Simulation summary

Ti2Pd2Ni2InAl (P-4m2) by PET-OMat-S (machine-learned potential) → cell volume 119.1 Å³, number of formula units Z 1
K3Ba (Fm-3m) by PET-MAD-S 1.6 (machine-learned potential) → cell volume 1157 Å³, number of formula units Z 4, volume per atom 72.29 Å³
ZnAl2SiO6 (Aem2) by DFT-r2SCAN → cell volume 752.8 Å³, number of formula units Z 8
SrLa2Bi2O2 (I4/mmm) by DFT-r2SCAN → cell volume (14 atoms) 381.1 Å³
Lu2Hf2N3 (C2/m) by DFT-r2SCAN → cell volume (Z = 2) 199.6 Å³
Cd5Se4Te (R3m) by DFT-PBEsol → cell volume (hexagonal axes) 881.5 Å³, number of atoms in the cell 30
Fe8As (I4/mmm) by DFT-r2SCAN → cell volume (18 atoms) 219.1 Å³
HfSiC2 (P3m1) by PET-MAD-S 1.6+D3(BJ) (machine-learned potential) → cell volume 103.7 Å³, number of formula units Z 2
SiGe (Pmma) by DFT-r2SCAN → cell volume 85.33 Å³, number of formula units Z 2, volume per atom 21.33 Å³
Pt3Cu2 (R-3m) by TM (remark: doubtful: the cell isn't fully relaxed) → cell volume (hexagonal axes, Z = 3) 206.3 Å³
Ba2H2Se (P-3m1) by r²SCAN+rVV10 → cell volume (5 atoms) 135.1 Å³
CuAg2 (Fmmm) by DFT-PBEsol (remark: doubtful: the cells may differ in a second way, such as a distortion that only some of them made, so their differences needn't come from the stated change) → cell volume (Z = 4) 179.0 Å³
Co4AgCu (Amm2) by PET-OMat-S (machine-learned potential) → cell volume 146.5 Å³, number of atoms in the cell 12, volume per atom 12.21 Å³
Ag4Cu (C2/m) by PET-OMat-S (machine-learned potential) → cell volume (Z = 4) 332.3 Å³, volume per atom 16.62 Å³
W2RuPt (P4/mmm) by DFT-r2SCAN → cell volume (4 atoms) 59.99 Å³
B3 beryllium telluride by PET-MAD-S 1.6 (machine-learned potential) → cell volume 181.2 Å³, number of formula units Z 4, volume per atom 22.65 Å³
HZO (Pc) by MACE-MPA-0 (machine-learned potential) → cell volume 138.5 Å³, number of atoms in the cell 12
SrLa2S2F4 (I4/mmm) by optPBE-vdW → cell volume 332.7 Å³, number of formula units Z 2, volume per atom 18.48 Å³
Mg3Al13O2 (P-3m1) by DFT-r2SCAN → cell volume (18 atoms) 268.0 Å³
SrAg6As2 (P4/mmm) by PET-MAD-S 1.6 (machine-learned potential) → cell volume 180.0 Å³, number of formula units Z 1
L12 Pd3Sn by DFT-HSE06 → cell volume 63.86 Å³, number of atoms in the cell 4
PbAg2S2 (P-3m1) by DFT (LDA) → cell volume 102.9 Å³, number of atoms in the cell 5
Zr2AuBe2 (P4/mbm) by DFT-r2SCAN → cell volume 156.7 Å³, number of atoms in the cell 10
Mg6MnAs2 (P-62m) by DFT-r2SCAN → cell volume (Z = 1) 180.8 Å³, volume per atom 20.09 Å³
MnW3B8 (Pm) by DFT-r2SCAN → cell volume 107.9 Å³, number of formula units Z 1, volume per atom 8.992 Å³
SrCa3SiGe (Pmc2_1) by MACE-MPA-0+D3(BJ) (machine-learned potential) → cell volume 331.8 Å³, number of atoms in the cell 12, volume per atom 27.65 Å³
Nb5VCoAu (Pmm2) by PET-OMat-S (machine-learned potential) → cell volume (Z = 1) 133.5 Å³, volume per atom 16.69 Å³
Cs2AgYBr6 (I4/m) by DFT-HSE06 → cell volume 728.4 Å³, number of atoms in the cell 20
FeCoNi2 (Pmma) by MACE-MPA-0 (machine-learned potential) → cell volume 89.69 Å³, number of formula units Z 2
SrCuCl4 (I4/mcm) by DFT-r2SCAN → cell volume (24 atoms) 599.5 Å³
Cs4CrSe4 (I-42m) by DFT-PBEsol → cell volume 703.2 Å³, number of atoms in the cell 18
Hf2ZrTiGe4O16 (Pmm2) by DFT-PBEsol → cell volume (24 atoms) 258.5 Å³